We ran r2SCAN with spin-orbit coupling on CuAgAsP3 (space group P21) (temperature: 600, doping: 19) and found that its conductivity mass with 10¹⁹ electrons per cm³ at 600 K is 0.61 mₑ, its peak power factor with electrons at 600 K for 10 fs is 32.4 μW/(cm K²), its peak power factor with electrons at 600 K for 10 fs along the best axis is 44.9 μW/(cm K²), its conductivity mass with 10¹⁹ holes per cm³ at 600 K is 0.59 mₑ, its peak power factor with holes at 600 K for 10 fs is 54.6 μW/(cm K²) and its peak power factor with holes at 600 K for 10 fs along the best axis is 75.4 μW/(cm K²).